With r²SCAN, we obtain for Ti2Ni2Sn [Cmmm] a unit cell volume of 153.3 Å³ and a number of formula units Z of 2.